Crystal  Space group  Theory  Eg^dir (evGW₀) [eV]
Na2GeSeCl2  Pmn21  evGW0 from r2SCAN  1.35
(SCl2)(Br2)  Pmmn  evGW0 from PBE  2.74